First-principles data

monoclinic As2MgO8Zn2 (space group P2_1/c, no. 14), zinc vacancy, under the most favorable growth conditions for the defect by r2SCAN with HSE06 band edges (remark: further charges may be stable) → formation energy for E_F in the middle of the band gap 2.83 eV
hexagonal Dy2O3, dysprosium interstitial, under the most favorable growth conditions for the defect by r2SCAN with HSE06 band edges → formation energy for E_F in the middle of the band gap 1.46 eV
tetragonal Cu2MoSe4 (space group P-42m, no. 111), copper vacancy, under the most favorable growth conditions for the defect by r2SCAN+rVV10 with HSE06 band edges → formation energy for E_F in the middle of the band gap 0.96 eV
Ag2VO2(AsO4) (space group P-1), interstitial H, in the growth that favours it most by r2SCAN with HSE06 band edges → formation energy for E_F in the middle of the band gap 0.45 eV
double perovskite CaO6Sr2W (space group P2_1/c, no. 14), lanthanum-on-strontium substitution, under the most favorable growth conditions for the defect by r2SCAN with HSE06 band edges (remark: further charges may be stable) → formation energy for E_F in the middle of the band gap -1.42 eV
trigonal As2Mg2Sr (space group P-3m1, no. 164), lanthanum-on-strontium substitution, under the most favorable growth conditions for the defect by r2SCAN+rVV10 with HSE06 band edges (remark: further charges may be stable) → formation energy for E_F in the middle of the band gap -0.49 eV
Sn2(SO4)3 (space group P-1), F on O's site, site 2i at 0.32 0.39 0.86, in the growth that favours it most by r2SCAN+rVV10 with HSE06 band edges → formation energy for E_F in the middle of the band gap 1.16 eV
tetragonal BMg3N3 (space group P4/mmm, no. 123), aluminum-on-magnesium substitution, Wyck. 1a, frac. coords. 0 0 0, most defect-favoring growth limit by r2SCAN with HSE06 band edges → formation energy for E_F in the middle of the band gap 0.07 eV
orthorhombic Bi4Cu4S9 (space group Pnma, no. 62), oxygen-on-sulfur substitution, growth environment most conducive to this defect, lattice site 4c (0.03, 0.25, 0.88) by r2SCAN with HSE06 band edges → formation energy for E_F in the middle of the band gap 0.50 eV
La4Bi2O9 (space group P1), Dy on La's site, site 1a at 0 0 0, in the growth that favours it most by r2SCAN with HSE06 band edges (remark: further charges may be stable) → formation energy for E_F in the middle of the band gap 0.18 eV
orthorhombic AsCaMgSbSr (space group Cmc2_1, no. 36), arsenic vacancy, under the most favorable growth conditions for the defect by r2SCAN+rVV10 with HSE06 band edges → formation energy for E_F in the middle of the band gap 1.33 eV
orthorhombic ordered Cd0.25Zn0.75O (space group Pmn2_1, no. 31), terbium-on-cadmium substitution, under the most favorable growth conditions for the defect by r2SCAN with HSE06 band edges (remark: further charges may be stable) → formation energy for E_F in the middle of the band gap -0.64 eV